Simulation summary

Ta2Nb2HfC5 [#12]
functional: r2SCAN
DOS near E_F (about ±0.4 eV): 0.273 states/eV per atom

Y3Ag3Al7Ge [Cm], close pair
functional: N12
DOS near E_F (about ±0.4 eV): 0.398 states/eV per atom